| Crystal | Symmetry | Case | Theory | Remark | Result |
|---|---|---|---|---|---|
| tetragonal La4Sc | #139 | - | DFT (r2SCAN) | - | 450 nm reflectance 67 %; 550 nm reflectance 64 %; 633 nm reflectance 66 %; 650 nm reflectance 67 % |
| hexagonal Nb7Ru6B8 | #175 | - | DFT (r2SCAN) | - | average self-force constant of Nb 286 N/m; average self-force constant of Ru 243 N/m; average self-force constant of B 194 N/m |
| ε-InSe | P-6m2 | - | HSE06 + SOC | - | intrinsic a-axis conductivity normalised by the relaxation time τ at 600 K 3.9e-05 ×10¹⁸ per Ω m s; intrinsic a-axis conductivity normalised by the relaxation time τ at 900 K 0.0028 ×10¹⁸ per Ω m s; intrinsic c-axis conductivity per unit relaxation time (σ_c/τ) at T = 600 K 8.3e-05 ×10¹⁸ per Ω m s; intrinsic c-axis conductivity per unit relaxation time (σ_c/τ) at T = 900 K 0.0054 ×10¹⁸ per Ω m s |
| La2Pt4AuGa3 | P-4m2 | - | DFT (r2SCAN) | - | absorptive part of the interband relative permittivity at 3 eV 12; absorptive part of the interband relative permittivity at 5 eV 7.8 |
| orthorhombic Nb5Ag | #65 | [001] axis strained uniaxially by -0.8% | TASK | - | DOS near E_F (about ±0.2 eV) 0.856 states/eV per atom |
| Zr2AgAl | I4/mmm | - | DFT (r2SCAN) | - | interband ε_2 averaged over 800–2500 nm 31 |
| monoclinic NdYBr5 | #11 | - | r2SCAN+rVV10 shifted to the HSE06 gap | 4f levels left out | theoretical E_onset − E_g 0.19 eV; direct absorption onset at α = 10 μm⁻¹ 1.72 eV; absorption coefficient at 589 nm from direct transitions 6.0 per μm; photovoltaic efficiency limit of a 0.5 μm film from direct optical transitions 24.1 % |
| monoclinic Y2Br2Cl | #12 | - | r2SCAN + SOC | - | spin-splitting energy ΔE (VB) 0.00 meV; k-linear spin-splitting coefficient of the valence band 0.00 eV Å; spin splitting Δ_CB 0.00 meV; linear spin-splitting coefficient of the conduction band 0.00 eV Å |